First-principles data

At the DFT (r2SCAN) level, rock-salt zinc telluride shows a cell volume V of 187.9 Å³ and a number of atoms in the cell of 8. At the TM level, Cu3AsSe4 [P-43m, No. 215] shows a volume of the conventional unit cell of 168.4 Å³ and a number of formula units Z of 1. According to PET-OMat-S (machine-learned potential), Pt2NiAg [R-3m, No. 166] has a cell volume V (hexagonal axes) of 179.4 Å³ and a number of atoms in the cell of 12. According to DFT (LDA), ordered Ge0.5Sn0.5O2 [Cmmm, No. 65] has a unit-cell volume of 126.5 Å³, a number of atoms in the cell of 12 and a volume per atom of 10.54 Å³. At the DFT (PBEsol) level, Ga2Al4Sb3As3 [P3m1, No. 156] shows a volume of the unit cell of 309.8 Å³, a number of formula units Z of 1 and a volume per atom of 25.82 Å³. At the DFT (r2SCAN) level, Y2Ru3Si3 [P4/nmm] shows a conventional cell volume (32 atoms) of 560.6 Å³. According to HSE06+D3, C4H9NO4S [Pc, No. 7] has a cell volume V (Z = 2) of 361.1 Å³ and a volume per atom of 9.504 Å³. At the DFT (r2SCAN) level, ordered W0.5Mo0.5Si2 [Cmmm, No. 65] shows a conventional cell volume of 160.7 Å³ and a number of atoms in the cell of 12. At the PET-MAD-S 1.6 (machine-learned potential) level, CdSnBi2 [I-42d, No. 122] shows a unit-cell volume (Z = 4) of 611.1 Å³. According to r2SCAN+SOC, Y3ScIr4 [P4/mmm, No. 123] has a cell volume (Z = 1) of 152.3 Å³. According to MACE-MPA-0 (machine-learned potential), Li2SbNbO6 [Amm2] has a conventional cell volume (Z = 2) of 297.2 Å³. According to r2SCAN+rVV10, K3Au3Bi2 [R-3m, No. 166] has a unit cell volume (hexagonal axes) of 723.1 Å³ and a number of formula units Z of 3. According to r2SCAN+rVV10, Cs2Ag2ZrS4 [C222, No. 21] has a unit cell volume of 514.3 Å³ and a number of atoms in the cell of 18. At the SevenNet-0 (machine-learned potential) level, Mg2CdPd3Zn2 [Immm, No. 71] shows a unit cell volume of 259.7 Å³, a number of formula units Z of 2 and a volume per atom of 16.23 Å³. At the DFT (r2SCAN) level, Sc4Ru2PtIn [R-3m] shows a unit cell volume (hexagonal axes) of 429.1 Å³ and a number of formula units Z of 3. According to DFT (r2SCAN), Sc2InGaN4 [Amm2, No. 38] has a unit cell volume of 223.0 Å³ and a number of formula units Z of 2. At the DFT (r2SCAN) level, Nb8Ir [Fmmm, No. 69] shows a volume of the conventional unit cell (36 atoms) of 627.0 Å³. According to DFT (PBEsol), Sr2MnWO6 [I4/m, No. 87] (remark: not the ground state) has a unit cell volume (20 atoms) of 246.8 Å³. At the SevenNet-0 (machine-learned potential) level, MnMoCN [P-6m2, No. 187] shows a volume of the unit cell (Z = 2) of 77.14 Å³ and a volume per atom of 9.642 Å³. According to DFT (r2SCAN), TaMo2Te5I [Pmmn, No. 59] has a cell volume V (Z = 4) of 994.0 Å³ and a volume per atom of 27.61 Å³. At the DFT (r2SCAN) level, MgPt(BO3)2 [R-3] shows a unit-cell volume (hexagonal axes, Z = 3) of 276.6 Å³. According to DFT (r2SCAN), Pd5Zn4Al [P4/mmm, No. 123] has a cell volume (Z = 1) of 139.7 Å³. At the DFT (r2SCAN) level, SmCo9Si4 [I4/mcm, No. 140] shows a volume of the unit cell of 680.4 Å³ and a number of atoms in the cell of 56. According to rigid-ion Morse (force field), LiCaFeO3 [C2, No. 5] has a volume of the unit cell of 128.5 Å³ and a number of atoms in the cell of 12.